Computed values

- LaRu2B2 (Fddd): DFT-r2SCAN reflectivity at 450 nm 48 %, reflectivity at 550 nm 52 %, reflectivity at 633 nm 51 %, reflectivity at 650 nm 50 %
- NiPt5 (P-62m): DFT-r2SCAN reflectivity at 450 nm 62 %, reflectivity at 550 nm 68 %, reflectivity at 633 nm 71 %, reflectivity at 650 nm 72 %
- yttrium palladium boride (YPd<sub>12</sub>B<sub>4</sub>) (Im-3): DFT-r2SCAN reflectivity at 450 nm 37 %, reflectivity at 550 nm 53 %, reflectivity at 633 nm 60 %, reflectivity at 650 nm 59 %
- intermetallic Sr<sub>2</sub>Pd<sub>2</sub>Sn (Fdd2): DFT-r2SCAN reflectivity at 450 nm 47 %, reflectivity at 550 nm 53 %, reflectivity at 633 nm 60 %, reflectivity at 650 nm 61 %